Simulation summary

formula  space group  theory  result
Sr2(CO3)2Cl  C2/m  HSE06  magnitude of the largest O magnetic moment within atomic spheres 0.13 μ_B
CaMg14MnO16  Pmmm  HSE06  magnitude of the largest Mn magnetic moment within atomic spheres 4.11 μ_B
TlMgUBr6  P-31c  HSE06  magnitude of the largest U magnetic moment within atomic spheres 2.79 μ_B
Ni3RhSe6  R3  HSE06  magnitude of the largest Ni magnetic moment within atomic spheres 1.24 μ_B